Simulation summary

DFT-PBE predicts that LaCuOTe [P4/nmm] has a unit cell volume of 165.5 Å³, a number of atoms in the cell of 8 and a volume per atom of 20.69 Å³.
DFT-r2SCAN gives Mg2AuGa [P4/mmm, No. 123] a unit cell volume (Z = 1) of 71.84 Å³.
r2SCAN+U+rVV10 gives Mn5ZrSi8O24 [P4/nbm, No. 125] a unit cell volume (76 atoms) of 811.7 Å³ and a volume per atom of 10.68 Å³.
r2SCAN+rVV10 gives SrHgTe2 [P3m1] a unit cell volume (4 atoms) of 146.9 Å³.
RPBE predicts that Pd3AuBiSn [P3m1, No. 156] has a unit cell volume of 116.9 Å³ and a number of formula units Z of 1.
DFT (LDA) predicts that ZrSiTe [P4/nmm, No. 129] has a unit cell volume of 122.7 Å³, a number of atoms in the cell of 6 and a volume per atom of 20.45 Å³.
DFT-r2SCAN predicts that InAsTe3 [P21/m] has a unit cell volume of 312.5 Å³ and a number of formula units Z of 2.
PET-OMat-S (machine-learned potential) gives MgHfPtPd [F-43m, No. 216] a unit cell volume (Z = 4) of 275.8 Å³.
DFT (LDA) gives GaBP2 [P3m1] a unit cell volume (4 atoms) of 61.94 Å³ and a volume per atom of 15.48 Å³.
DFT-HSE06 gives Zn2Sn2AsP3 [C2, No. 5] a unit cell volume of 374.7 Å³, a number of formula units Z of 2 and a volume per atom of 23.42 Å³.
DFT-r2SCAN predicts that xenotime YPO4 [I41/amd] has a unit cell volume of 287.3 Å³ and a number of formula units Z of 4.
DFT-PBEsol gives MgCd2Zn3O6 [Cm, No. 8] a unit cell volume of 317.4 Å³ and a number of formula units Z of 2.